DFT results

r2SCAN+rVV10 gives Ag2ScCl7 (C2/c, monoclinic) a magnetic moment of 0.00 μB/formula unit.

r2SCAN+rVV10 predicts that HgZnAs4 (P4_1, tetragonal) has a magnetic moment of 0.00 μB/formula unit.